Simulation summary

formula, symmetry, system, theory, result
NaCl-type lithium hydride, -, at 300 K, r²SCAN, cubic forces at classical thermal displacements percent of harmonic 20; four phonon percent of heat carrying phonons scattering 15; tunnelling percent of conductivity 1
cobalt rhodium oxide, "Fd-3m, cubic", at 600 K, r2SCAN+U, cubic forces at classical thermal displacements percent of harmonic 21; four phonon percent of heat carrying phonons scattering 11; tunnelling percent of conductivity 2
silver antimony disulfide, "Pnma, orthorhombic", at 300 K, r2SCAN+rVV10, cubic forces at classical thermal displacements percent of harmonic 22; four phonon percent of heat carrying phonons scattering 21; tunnelling percent of conductivity 27
α-GaPO4, P3121, at 600 K, r²SCAN, cubic forces at classical thermal displacements percent of harmonic 19